First-principles data

cubic Ag2ScMg in Fm-3m by r²SCAN -> cell volume 302.2 Å³, number of atoms in the cell 16
monoclinic Nb2CP2 in C2/m by vdW-DF3-opt2 -> volume of the conventional unit cell 138.9 Å³, number of atoms in the cell 10
YbAu in Pm-3m by r²SCAN -> volume of the conventional unit cell 45.18 Å³, number of formula units Z 1
trigonal Ba2I3Br in P-3m1 by PET-MAD-S 1.6 (machine-learned potential) -> volume of the unit cell 239.8 Å³, number of formula units Z 1